First-principles data

formula, symmetry, functional, energy above the convex hull [meV per atom], cohesive energy per atom [eV atom⁻¹], DOS(EF) [per eV per atom], band-structure Sommerfeld coefficient γ_band [mJ/(mol K²)], density ρ [g cm⁻³], formation energy with SOC [eV atom⁻¹]
RhPtBi2, P-3m1, r²SCAN, 6, 4.15, 0.51, 4.80, 13.51, -0.129